Computed values

With r2SCAN, we obtain for LaNi4B (space group P6/mmm, no. 191) an incompressibility of 154 GPa.
With r²SCAN+rVV10, we obtain for Ag2AuSbTe3 (space group Cc) an incompressibility of 34 GPa.